First-principles data

tetragonal Ca<sub>2</sub>Pd<sub>4</sub>BiSb<sub>3</sub> (P-4m2) | HSE06 | calculated band gap: 0.00 eV
monoclinic Al<sub>2</sub>Se<sub>3</sub> (Cc) | r2SCAN and r2SCAN+rVV10 | high-frequency dielectric constant ε<sub>∞</sub>: 5.50 | ε<sub>ion</sub>: 2.60 | optical index n: 2.35 | linear birefringence: 0.035 | normal-incidence reflectance below the band gap: 0.162 | electronic polarizability: 17.7 Å³ per formula unit
tetragonal Pr<sub>2</sub>O<sub>2</sub>Te (I4/mmm), O-on-Te antisite defect | r2SCAN with HSE06 band edges (remark: 4f levels left out) | ε(2+/0) − E<sub>v</sub>: 0.59 eV | E<sub>c</sub> − ε(2+/0): 1.77 eV
hexagonal Cu<sub>6</sub>ZnGe (P-6m2) | r²SCAN | maximum phonon energy: 30 meV
monoclinic RbCuCdO<sub>2</sub> (P2/c) | r²SCAN | formation energy: -1.09 eV per atom
rhombohedral KAcTe<sub>2</sub> (R-3m) | r2SCAN+rVV10 | valence-band separation E<sub>v1</sub> − E<sub>v2</sub>: 0.00 eV
monoclinic SrInPaO<sub>5</sub> (C2/c) | HSE06 | calculated band gap: 4.35 eV
orthorhombic VFe<sub>4</sub>Ga<sub>3</sub> (Fmmm) | r²SCAN | mean atomic volume: 12.4 A^3/atom
triclinic Rb<sub>2</sub>Li<sub>2</sub>SiO<sub>4</sub> (P-1), Rb vacancy, atomic position 2i: 0.03, 0.15, 0.27 | r2SCAN with HSE06 band edges (remark: further charges may be stable) | number of unpaired electrons per defect of charge 0: 1 | number of unpaired electrons per defect of charge -1: 0.00
orthorhombic LaAu (Pnma) | r²SCAN | compression modulus: 72 GPa
tetragonal V<sub>3</sub>Pd<sub>2</sub> (I4/mmm) | r2SCAN+SOC | magnetocrystalline anisotropy constant: 0.19 MJ/m³ | magnetocrystalline energy: 0.041 meV per magnetic atom
monoclinic Th<sub>4</sub>GeTe<sub>4</sub> (C2/m) | r2SCAN+rVV10 | colour parameter L*: 58 | redness (a*): -1 | b* coordinate in CIELAB colour space: -7 | CIELAB chroma C*: 7
tetragonal Na<sub>2</sub>MgH<sub>4</sub> (I4/mmm) | PBEsol | mass density: 1.436 g/cm^3 | average nearest-neighbor distance: 2.017 Å | lattice constant a: 3.779 Å | lattice parameter c: 12.04 Å | mean distance between the magnesium site and the 6 closest atoms: 1.920 Å
mazorite (Ba<sub>3</sub>(PO<sub>4</sub>)<sub>2</sub>), conduction-band electrons | r2SCAN+SOC | Seebeck coefficient α for a doping density of 1e+18/cm³ at 900 K: -752 uV/K | Seebeck coefficient α for a doping density of 1e+19/cm³ at 900 K: -553 uV/K | Seebeck coefficient α for a doping density of 1e+20/cm³ at 900 K: -356 uV/K | Seebeck coefficient α for a doping density of 1e+21/cm³ at 900 K: -167 uV/K
MnFePtNi (P4mm) | WC (remark: not the ground state) | total magnetic moment per atom: 1.89 μ_B/atom
RbMgBe3F9 (P-6c2) | HSE06 | calculated min. direct gap: 9.66 eV | calculated electronic band gap E<sub>g</sub> with SOC included: 9.57 eV
alpha-NbO2 (I41/a) | HSE06 | calculated band gap: 1.50 eV; vs experimental value: band gap 0.88 eV
Sr3Rh2 (Cmmm) | r²SCAN | Im ε<sub>inter</sub> at ħω = 0.5 eV: 22 | Im ε<sub>inter</sub> at ħω = 0.75 eV: 20 | Im ε<sub>inter</sub> at ħω = 1 eV: 19 | Im ε<sub>inter</sub> at ħω = 1.25 eV: 19 | Im ε<sub>inter</sub> at ħω = 1.5 eV: 17 | Im ε<sub>inter</sub> at ħω = 2 eV: 16
triclinic Fe<sub>2</sub>InSnO<sub>6</sub> (P1) | r2SCAN+U | V<sub>zz</sub>(In): 6.40 ×10²¹ V/m² | η<sub>Q</sub>(In): 0.17 | magnitude of the In quadrupole coupling constant: 119 MHz | maximum indium nuclear quadrupole resonance (NQR) frequency: 19.8 MHz | V<sub>zz</sub>(Sn): -2.37 ×10²¹ V/m² | η<sub>Q</sub>(Sn): 1
trigonal YMoS<sub>3</sub> (P-31m) | r²SCAN | mass density: 3.63 g/cm^3 | decomposition energy (negative if stable): 304 meV atom⁻¹ | cohesive energy of the solid: 5.06 eV per atom
monoclinic InGaZnO<sub>4</sub> (P2/m), Si on the Ga site adjacent to a Zn-on-Ga antisite defect, compositionally ordered alloy | HSE06 | net spin magnetic moment m<sub>s</sub> at defect charge +1: 1 μ_B | net spin magnetic moment m<sub>s</sub> at defect charge 0: 0 μ_B
Ga2AlB2P5 (Cm), on the lattice of Ga2AlB2As5 | MACE-MPA-0 (machine-learned potential) | lowest ω<sub>opt</sub>(Γ) (< 0 if imaginary): 93.35 cm-1
trigonal MgZnO<sub>2</sub> (P-3m1), uniaxial strain ε = +0.5% along [0001] | PBEsol | lowest ω<sub>opt</sub>(Γ) (< 0 if imaginary): 81.58 cm-1 | average lattice thermal conductivity at 300 K: 6.115 W/mK | lattice contribution to the thermal conductivity normal to the c axis at 300 K: 7.349 W/mK | c-axis lattice thermal conductivity at 300 K: 3.648 W/mK | average lattice thermal conductivity of the isotopically pure crystal at 300 K: 6.234 W/mK
orthorhombic LaBiF<sub>6</sub> (Amm2), conduction-band electrons | r2SCAN+SOC | maximum S²σ/τ at 300 K: 6.8 ×10¹⁰ W/(m K² s) | maximum S²σ/τ at 600 K: 16 ×10¹⁰ W/(m K² s) | maximum S²σ/τ at 900 K: 25 ×10¹⁰ W/(m K² s)
Sc6CSe5 (C2/m) | r²SCAN | average Sc Bader charge: 1.62 e | average C Bader charge: -2.45 e | average Se Bader charge: -1.45 e
triclinic NbSbF<sub>10</sub> (P-1) | r2SCAN+rVV10 shifted to the HSE06 gap | real part of the refractive index at 589 nm with the electric field 30° off the b axis: 1.50 | n(589 nm) at 15° from the a axis: 1.52 | refractive index at 589 nm at 29° to the c axis: 1.55
orthorhombic TaNbNi (Fmmm) | r²SCAN | N(E<sub>F</sub>) with SOC: 1.04 per eV per atom | atomisation energy per atom including spin-orbit effects: 6.36 eV per atom
Y-124 (Ba<sub>2</sub>YCu<sub>4</sub>O<sub>8</sub>) | vdW-DF-cx | local spin moment on Cu: 0.00 μ_B
L12 VRh<sub>3</sub>(100) grown on cubic AlAs(100) | r2SCAN+rVV10 (remark: this method failed a lab check: work of separation) | work of separation: 3.50 J m⁻²
tetragonal Ca<sub>2</sub>Ir<sub>4</sub>InSi<sub>3</sub> (P-4m2) | SevenNet-l3i5 (machine-learned potential) | mean atomic volume: 18.2 A^3/atom
orthorhombic Y<sub>3</sub>Ni<sub>2</sub>Ga<sub>9</sub> (Immm) | r²SCAN (remark: metallic, and in good metals electrons carry most of the heat) | Pugh ratio (K/G): 1.47 | v<sub>l</sub>: 5.10 km/s | shear sound velocity: 3.05 km/s | average elastic wave velocity v<sub>m</sub>: 3.37 km/s | Debye temperature T<sub>D</sub>: 387 K | κ<sub>ph</sub>,min: 0.93 W/mK
triclinic Yb<sub>2</sub>(C<sub>2</sub>O<sub>4</sub>)(HPO<sub>3</sub>)<sub>2</sub>·4H<sub>2</sub>O (P-1) | r²SCAN | effective mass of holes at an angle of 21° to [1−10]: 3.4 mₑ | effective mass of holes at an angle of 20° to [111]: 7.7 mₑ | effective mass of holes at an angle of 18° to [01−1]: 24 mₑ